Calculated properties

Within DFT-r2SCAN, IrLa3Pt in No. 12 is found to have a bulk modulus K of 56 GPa.
C14H12F2O8Zn in C2/c was studied in r2SCAN+rVV10, where its EFG tensor eigenvalue Vzz for Zn equals 5.05 ×10²¹ V/m², its asymmetry parameter η of the Zn EFG tensor equals 0.87, its magnitude of CQ(Zn) equals 14.9 MHz, its position of the highest-frequency peak in the zinc NQR spectrum equals 4.03 MHz, its EFG tensor eigenvalue Vzz for F equals 27.5 ×10²¹ V/m² and its asymmetry parameter η of the F EFG tensor equals 0.13.
Within DFT-PBEsol, zinc-blende SZn (-2% [001] uniaxial strain) is found to have a strain energy of 1.556 meV per atom and a stress along the uniaxial loading direction (positive for tension) of -1.103 GPa.
AgF8Li2Zn in No. 65 was studied in DFT-r2SCAN, where its σ_abs/V for a small spherical nanoparticle in water at λ = 400–700 nm equals 11 μm²/μm³ and its σ_abs/V for a small spherical nanoparticle in water at λ = 700–1350 nm equals 8.5 μm²/μm³.
Within r2SCAN with HSE06 band edges, substitutional N on the O site (N_O) in alpha-PbO2-type GeO2 is found to have a no. of unpaired e⁻ (charge +3) of 0.00, a no. of unpaired e⁻ (charge +2) of 1, a no. of unpaired e⁻ (charge +1) of 0.00, a no. of unpaired e⁻ (charge 0) of 1 and a no. of unpaired e⁻ (charge -1) of 0.00.
BeHg3Te4 in No. 121 was studied in r2SCAN+rVV10 and r2SCAN (remark: signs depend on the cell's orientation), where its e14 equals -0.22 C/m2 and its e36 equals 0.00 C/m2.
Ni3O8Zn2 in No. 12 was studied in r2SCAN+U, where its formation energy from the elements equals -1.04 eV/atom.
Within DFT-r2SCAN, Hf3Mn8Sc in No. 8 is found to have an elastic stiffness constant C44 of 78.1 GPa, an elastic stiffness constant C55 of 78.4 GPa, an elastic stiffness constant C66 of 78.1 GPa, an elastic stiffness constant C15 of 9.9 GPa, an elastic stiffness constant C25 of -3.8 GPa and an elastic stiffness constant C35 of -0.2 GPa.